1. Rb2KPaCl8 (space group P2/m): r2SCAN+rVV10 K quadrupolar coupling constant C_Q (absolute value) 4.44 MHz, highest NQR transition frequency for K 2.27 MHz
2. Na4Np3PuS8 (space group R-3m): r2SCAN conduction-band density-of-states effective mass 7.6 m_0, effective conduction band density of states (300 K) 5.2e+20 cm⁻³, energy of the next same-spin conduction band above the lowest conduction band 0.01 eV, separation between E_c↑ and E_c↓ 0.80 eV, hole effective mass 1.5 m_0, hole DOS mass m_dh 2.0 m_0
3. MnP-type IrSi (space group Pnma), neutral Si vacancy, Si-rich: r2SCAN E_f 3.22 eV
4. RhCoY₄ (space group C2/c): r2SCAN (remark: metallic, and in good metals electrons carry most of the heat) B/G 3.41, longitudinal speed of sound 3.72 km/s, sound velocity v_T (shear mode) 1.71 km/s, v_m 1.92 km/s, T_Debye 196 K, minimum lattice contribution to the thermal conductivity 0.47 W/mK